formula, space group, method, volume of the unit cell (Z = 1) [Å³]
Pb₂ZrNbO₆, "P4/mmm, #123", PBEsol, 137.0
Ba₂Zr₂N₅, "P4/mmm, #123", PBEsol, 154.4